## ScPt2Si (Cmcm)
r²SCAN results
real relative permittivity (n² − k²) at 633 nm: 17
absorptive part ε2 of the complex permittivity for 633 nm light: 19

## iridium(III) sulfide (Pbcn), neutral S vacancy defect (Vac_{S}), site 4c at 0 0.55 0.25, S-rich
r²SCAN results
defect formation energy: 3.11 eV

## Ca15Al4Sb6Te12 (C2/m)
HSE results
calculated band gap: 1.23 eV

## I4_1/amd Sn(100) grown on Pm-3m RbGeI3(110)
r²SCAN+rVV10 results
shortest interatomic distance across the interface: 2.86 Å
interface dipole Δ: -0.70 eV

## ordered Cs2K0.5Li0.5FeF6 (R-3m)
r²SCAN+U results
rms displacement of Cs along c at 298 K: 0.158 Å
rms displacement of Cs perpendicular to c at 298 K: 0.135 Å
rms displacement of K along c at 298 K: 0.110 Å
rms displacement of K perpendicular to c at 298 K: 0.113 Å
rms displacement of Li along c at 298 K: 0.117 Å
rms displacement of Li perpendicular to c at 298 K: 0.162 Å

## CsCl-type lanthanum arsenide
r²SCAN+rVV10 results
mean net atomic charge of La from Bader analysis: 1.56 e
mean net atomic charge of As from Bader analysis: -1.56 e

## NaCl-type samarium bismuthide
r²SCAN + spin-orbit coupling results
remark: The undoped crystal's own electrons and holes change the coefficient by 10 μV/K or more up to 10²¹ per cm³ at 300 K, up to 10²¹ at 600 K and up to 10²¹ at 900 K, and the second set's often at heavier doping and lower temperature too. Those values, of which some even have their sign reversed, hang on the overlap, and on giving electrons and holes the same relaxation time. r2SCAN can close a real gap. In the DFT code and without spin-orbit coupling, HSE06 gives these bands no gap
intrinsic conductivity normalised by the relaxation time τ at 300 K: 120 ×10¹⁸ per Ω m s
intrinsic conductivity normalised by the relaxation time τ at 600 K: 120 ×10¹⁸ per Ω m s
intrinsic conductivity normalised by the relaxation time τ at 900 K: 120 ×10¹⁸ per Ω m s

## Pt3In (C2/m), neutral H in an interstitial position (H_{i}), 32-atom cell
r²SCAN-L results
electronic density of states near the Fermi level (within about 0.4 eV): 0.571 states/eV per atom